formula  space group  system  theory  remark  result
(11-20)-oriented Ti2Sn surface  #194  Ti2Sn-terminated, with Ti2Sn beneath  r²SCAN  -  surface formation energy 1.46 J/m²
K2AmP4O12  I-4  -  HSE06  -  calculated direct band gap 2.03 eV
Cu3PSe4  Pmn21  Zn on Cu's site, site 2a at 0 0.15 0, in the growth that favours it most  r2SCAN with HSE06 band edges  -  E_form (EF at midgap) 0.88 eV
MnNiPd6  #123  -  r²SCAN  -  formation energy -0.16 eV per atom
Ca2Zn3Ga5  #72  -  r²SCAN  -  Ca 3d partial density of states at the Fermi level per eV per Ca atom 0.26; Zn 3d partial density of states at the Fermi level per eV per Zn atom 0.012; Ga 4s partial density of states at the Fermi level per eV per Ga atom 0.034; Ga 4p partial density of states at the Fermi level per eV per Ga atom 0.32
Cs2HgI2F2  #139  -  r2SCAN+rVV10 shifted to the HSE06 gap  -  static refractive index n(0) 1.89; electronic contribution to the dielectric constant 3.57; n(589 nm) 1.95; Δn (long-wavelength limit) 0.265; birefringence (λ = 589 nm) 0.321; Abbe coefficient 19
HfTiMn2  #225  -  r²SCAN  -  Drude plasma energy ħΩ_p 5.69 eV; √⟨v_F²⟩ 3.87 ×10⁵ m/s; interconnect figure of merit ρλ 7.08 ×10⁻¹⁶ Ω m²; spin polarisation of the current 31 %
C6H9BrN2S2  #15  -  r2SCAN+rVV10  doubtful  reciprocal of the direction-averaged inverse hole effective mass 6.709 mₑ
MgZnTe (48.9% Mg)  #216  statistically disordered mixed crystal  r2SCAN+rVV10  -  formation energy -0.76 eV per atom
KTcH2F8  #2  -  r2SCAN+rVV10  -  E_exf 14.7 meV/Å^2; E_exf per atom 43 meV atom⁻¹; interlayer binding energy without relaxation of the isolated layer 32.7 meV/Å^2; IE (monolayer) 7.58 eV
SrPdWO6  P312  -  r²SCAN  -  shear modulus of elasticity 42.8 GPa; Young's modulus 113 GPa; negative ratio of transverse to axial strain 0.32; density ρ 6.25 g cm⁻³; bulk modulus (K) 93.8 GPa; universal anisotropy index A^U 0.83
Sb8Se9S3  #2  -  r2SCAN + spin-orbit coupling  The undoped crystal's own electrons and holes change the coefficient by 10 μV/K or more up to 10¹⁸ per cm³ at 900 K, and the second set's often at heavier doping and lower temperature too. Those values hang on the gap, and on giving electrons and holes the same relaxation time. r2SCAN usually makes a gap too narrow. In the DFT code and without spin-orbit coupling, HSE06 gives these bands a gap of 1.48 eV  electrical conductivity per relaxation time σ/τ of the undoped material at 600 K 0.00023 ×10¹⁸ per Ω m s; electrical conductivity per relaxation time σ/τ of the undoped material at 900 K 0.014 ×10¹⁸ per Ω m s
Li6PO5I  #216  +3% biaxial strain in the (001) plane  HSE06  -  average electron effective mass 0.51 mₑ
CaCoOsO6  #149  -  HSE06  -  max abs(m) in Os atomic spheres 0.42 Bohr magnetons
CuGeF6  P21/c  -  r²SCAN  -  B/G 1.62; longitudinal wave velocity 4.46 km s⁻¹; transverse acoustic velocity 2.59 km s⁻¹; mean sound velocity vm 2.88 km s⁻¹; θD 381 K; minimal lattice thermal conductivity (k_min) 1.1 W/mK
SrAc2H8  Immm  -  r²SCAN  -  n(Ac 6d) per atom summed over filled states 1.9; occupied Ac 6d band center relative to the valence band maximum -2.55 eV; n(Ac 5f) per atom summed over filled states 0.4; occupied Ac 5f band center relative to the valence band maximum -1.71 eV; n(H 1s) per atom summed over filled states 1.2; occupied H 1s band center relative to the valence band maximum -2.28 eV